Simulation summary

Ti3Ga2N (space group P4132) was studied in r2SCAN, harmonic, at constant volume, where its r²SCAN-calculated harmonic lattice heat capacity C_v at 298 K equals 129.0 J/(mol K).
Within r2SCAN, harmonic, at constant volume, Mn5Ga3 (space group Cmmm) is found to have a r²SCAN-calculated harmonic lattice heat capacity C_v at 298 K of 188.0 J/(mol K).
Cr4GaAlC2 (space group P-6m2) was studied in r2SCAN, harmonic, at constant volume, where its r²SCAN-calculated harmonic lattice heat capacity C_v at 298 K equals 157.6 J/(mol K).
ordered IrGa0.5Al0.5 (space group Fm-3m) was studied in r2SCAN, harmonic, at constant volume, where its r²SCAN-calculated harmonic lattice heat capacity C_v at 298 K equals 46.0 J/(mol K).